Within Boltzmann equation in r²SCAN, with Mg's mass set to 65.4, trirutile Bi₂MgO₆ (temperature: 300, grain: 50, mass of: Mg, mass: 65.4) is found to have a share of κ_lat due to interband phonon tunnelling at 300 K (r2SCAN, Boltzmann equation, mass substitution on one element) of 2.31 %, a four-phonon contribution to the total scattering rate of heat-carrying phonons at 300 K with one element's mass modified (BTE, r2SCAN) of 5.4 %, a phonon MFP at 50% κL accumulation at 300 K from the r2SCAN BTE with the atomic mass of one element modified of 59.3 nm, a κL along a at 300 K (BTE, r2SCAN, one element's mass modified) of 12.35 W m⁻¹ K⁻¹, a b-axis lattice thermal conductivity at 300 K (BTE, r2SCAN) with the atomic mass of one element changed of 12.35 W m⁻¹ K⁻¹ and a r²SCAN Boltzmann transport lattice thermal conductivity κ_lat along c at 300 K with an artificial mass for one element of 12.46 W m⁻¹ K⁻¹. tetragonal ordered CdTe₀.₅Se₀.₅ in No. 115 (temperature: 300, mass of: Se, mass: 127.6) was studied in Boltzmann equation in r²SCAN+rVV10, with Se's mass set to 127.6, where its share of κ_lat due to interband phonon tunnelling at 300 K (r2SCAN, Boltzmann equation, mass substitution on one element) equals 1.86 %, its four-phonon contribution to the total scattering rate of heat-carrying phonons at 300 K with one element's mass modified (BTE, r2SCAN) equals 33.0 %, its phonon MFP at 50% κL accumulation at 300 K from the r2SCAN BTE with the atomic mass of one element modified equals 74.3 nm, its κL along a at 300 K (BTE, r2SCAN, one element's mass modified) equals 3.78 W m⁻¹ K⁻¹, its b-axis lattice thermal conductivity at 300 K (BTE, r2SCAN) with the atomic mass of one element changed equals 3.78 W m⁻¹ K⁻¹ and its r²SCAN Boltzmann transport lattice thermal conductivity κ_lat along c at 300 K with an artificial mass for one element equals 3.52 W m⁻¹ K⁻¹. tetragonal InO in No. 139 (temperature: 300, mass of: O, mass: 64.0) was studied in Boltzmann equation in r²SCAN, with O's mass set to 64, where its share of κ_lat due to interband phonon tunnelling at 300 K (r2SCAN, Boltzmann equation, mass substitution on one element) equals 1.37 %, its four-phonon contribution to the total scattering rate of heat-carrying phonons at 300 K with one element's mass modified (BTE, r2SCAN) equals 6.9 %, its phonon MFP at 50% κL accumulation at 300 K from the r2SCAN BTE with the atomic mass of one element modified equals 93.0 nm, its κL along a at 300 K (BTE, r2SCAN, one element's mass modified) equals 20.37 W m⁻¹ K⁻¹, its b-axis lattice thermal conductivity at 300 K (BTE, r2SCAN) with the atomic mass of one element changed equals 20.37 W m⁻¹ K⁻¹ and its r²SCAN Boltzmann transport lattice thermal conductivity κ_lat along c at 300 K with an artificial mass for one element equals 14.11 W m⁻¹ K⁻¹.